DFT results

weberite-type Ag₂NiCrF₇ by r2SCAN+U -> 11 component of the elastic stiffness tensor in Voigt notation 158 GPa, 12 component of the elastic stiffness tensor in Voigt notation 76.5 GPa, 13 component of the elastic stiffness tensor in Voigt notation 58.5 GPa, 22 component of the elastic stiffness tensor in Voigt notation 119 GPa, 23 component of the elastic stiffness tensor in Voigt notation 71.5 GPa, 33 component of the elastic stiffness tensor in Voigt notation 111 GPa
Gd3Cu4Ge4 (space group Immm) by r²SCAN -> 44 component of the elastic stiffness tensor in Voigt notation 57.8 GPa, 55 component of the elastic stiffness tensor in Voigt notation 69.6 GPa, 66 component of the elastic stiffness tensor in Voigt notation 86.6 GPa
CaScAu4 (space group P4/mmm) by r²SCAN -> 11 component of the elastic stiffness tensor in Voigt notation 122 GPa, 12 component of the elastic stiffness tensor in Voigt notation 87.4 GPa, 13 component of the elastic stiffness tensor in Voigt notation 75.6 GPa, 33 component of the elastic stiffness tensor in Voigt notation 162 GPa, 44 component of the elastic stiffness tensor in Voigt notation 38.4 GPa, 66 component of the elastic stiffness tensor in Voigt notation 64.2 GPa
La₂Ni₃Si₂ (space group No. 14) by r²SCAN -> 44 component of the elastic stiffness tensor in Voigt notation 30.0 GPa, 55 component of the elastic stiffness tensor in Voigt notation 25.1 GPa, 66 component of the elastic stiffness tensor in Voigt notation 30.5 GPa, 15 component of the elastic stiffness tensor in Voigt notation -8.5 GPa, 25 component of the elastic stiffness tensor in Voigt notation 6.6 GPa, 35 component of the elastic stiffness tensor in Voigt notation 2.2 GPa
CaMg2Ga4 (space group C2/c) by r²SCAN -> 44 component of the elastic stiffness tensor in Voigt notation 26.3 GPa, 55 component of the elastic stiffness tensor in Voigt notation 35.4 GPa, 66 component of the elastic stiffness tensor in Voigt notation 25.3 GPa, 15 component of the elastic stiffness tensor in Voigt notation 4.3 GPa, 25 component of the elastic stiffness tensor in Voigt notation 2.1 GPa, 35 component of the elastic stiffness tensor in Voigt notation -1.9 GPa
Sr3Cu2P4 (space group C2/m) by r²SCAN -> 11 component of the elastic stiffness tensor in Voigt notation 108 GPa, 12 component of the elastic stiffness tensor in Voigt notation 29.5 GPa, 13 component of the elastic stiffness tensor in Voigt notation 33.6 GPa, 22 component of the elastic stiffness tensor in Voigt notation 168 GPa, 23 component of the elastic stiffness tensor in Voigt notation 34.6 GPa, 33 component of the elastic stiffness tensor in Voigt notation 95.0 GPa
Ag₃Au₃In₂ (space group No. 47) by r²SCAN -> 11 component of the elastic stiffness tensor in Voigt notation 130 GPa, 12 component of the elastic stiffness tensor in Voigt notation 86.9 GPa, 13 component of the elastic stiffness tensor in Voigt notation 110 GPa, 22 component of the elastic stiffness tensor in Voigt notation 126 GPa, 23 component of the elastic stiffness tensor in Voigt notation 99.9 GPa, 33 component of the elastic stiffness tensor in Voigt notation 126 GPa
CuFe₅(PO₄)₆ (space group No. 146) by r2SCAN+U -> 15 component of the elastic stiffness tensor in Voigt notation 1.3 GPa